With r²SCAN+U, we obtain for orthorhombic BeCa2MnO5 [Cmc2_1] a net moment of 3.00 μB/formula unit.

With r2SCAN meta-GGA, we obtain for tetragonal BFeY [P4/nmm] a total spin moment per formula unit of 1.16 μB.

Calculations on rhombohedral InSe3Si [R-3] with HSE06+D3 yield a total magnetic moment of 0.00 μB per formula unit.

With r²SCAN+rVV10, we obtain for monoclinic N2O7Pt [Pc] a magnetic moment of 0.00 μB per formula unit.

With r²SCAN+U, we obtain for Mg4VO5 [I4/m] a total spin moment per formula unit of 0.00 μB.

With r²SCAN+U, we obtain for TlPbUBr6 [P-31c] a total spin moment per formula unit of 3.00 μB.

Calculations on Mn2AlGa [P4/mmm] with DFT (PBEsol) (remark: other calculations of this phase find no net moment) yield a magnetic moment of 4.67 μB/formula unit.

With r²SCAN+U, we obtain for orthorhombic CsF4Np [Pnma] a magnetic moment per formula unit of 0.00 μB.

With r2SCAN meta-GGA, we obtain for anilite Cu7S4 a total magnetic moment of 0.00 μB per formula unit.

Calculations on FeCo3Ni2 [Cmmm] with r2SCAN meta-GGA yield a magnetic moment per formula unit of 9.73 μB.

Calculations on rhombohedral Ba2O6PbZr [R-3] with r2SCAN meta-GGA yield a net moment of 0.00 μB/formula unit.

With DFT-LDA, we obtain for FeBiO4 [Cmmm] (remark: other calculations of this phase find no net moment) a M_tot of 4.06 μB per formula unit.